| crystal | symmetry | system | method | result |
|---|---|---|---|---|
| trigonal ordered ScPt2In0.5Al0.5 | P-3m1, trigonal | - | DFT (r2SCAN) | energy above hull 45 meV/atom; cohesive energy 5.70 eV/atom; states at Fermi level 0.59 per eV per atom; unenhanced Sommerfeld coefficient 5.56 mJ/(mol K²); density 11.74 g/cm³; formation energy with spin-orbit coupling -1.076 eV/atom |
| Sr2AuN | R-3m | - | DFT (r2SCAN) | vibrational entropy (50 K) 35.2 J/(mol K); vibrational entropy (100 K) 73.2 J/(mol K); vibrational entropy (200 K) 127.6 J/(mol K); vibrational entropy (298 K) 164.0 J/(mol K); vibrational entropy (600 K) 231.6 J/(mol K); vibrational entropy (1000 K) 282.0 J/(mol K) |
| tetragonal CoMnP2 | P4/mmm, tetragonal | at 6 GPa | PBEsol+DMFT | electronic heat capacity coefficient γ 11.604 mJ/(mol K²) |
| orthorhombic CuFePd3 | Cmcm, orthorhombic | - | DFT (r2SCAN) | energy above hull 0.0 meV/atom; cohesive energy 4.34 eV/atom; states at Fermi level 0.44 per eV per atom; unenhanced Sommerfeld coefficient 5.20 mJ/(mol K²); density 10.55 g/cm³ |